crystal & symmetry & method & result \\
\hline
CoPt3Ni2Cu6 & Pmm2 & EAM (force field) & volume of the unit cell 140.5 Å³; number of atoms in the cell 12 \\
Al3 Fe8 & R-3m & r2SCAN & volume of the unit cell (hexagonal axes) 401.3 Å³; number of formula units Z 3; volume per atom 12.16 Å³ \\
stillwellite-type strontium borophosphate & - & r2SCAN & volume of the unit cell (Z = 3) 278.4 Å³ \\
ordered W$_{0.75}$Mo$_{0.25}$S$_2$ & Cm & MACE-MPA-0+D3(BJ) (machine-learned potential) & volume of the unit cell 423.8 Å³; number of atoms in the cell 24; volume per atom 17.66 Å³ \\
ZrIrP & P-62m & PBEsol & volume of the unit cell (Z = 3) 136.5 Å³ \\
C$_4$H$_{10}$ClN & Pnma & r2SCAN+rVV10 & volume of the unit cell 565.1 Å³; number of formula units Z 4; volume per atom 8.830 Å³ \\
PdAsS & Pbcn & r2SCAN+rVV10 & volume of the unit cell (24 atoms) 472.3 Å³ \\
As2 Ba2 In2 P2 Sr1 & Cm & PBEsol & volume of the unit cell 506.5 Å³; number of atoms in the cell 18 \\